Calculated properties

According to HSE06, Ti2Ag [I4/mmm] has a volume of the unit cell of 102.7 Å³ and a number of atoms in the cell of 6.
At the r²SCAN+rVV10 level, SnGeCl2F2 [Pc, no. 7] shows a volume of the unit cell of 259.3 Å³ and a number of formula units Z of 2.
According to r²SCAN+SOC, MgCu2SiTe3Se [Cm] has a volume of the unit cell (Z = 2) of 420.0 Å³.
According to PBEsol, beta-Ag2Te [P21/c] has a volume of the unit cell (12 atoms) of 261.8 Å³ and a volume per atom of 21.82 Å³.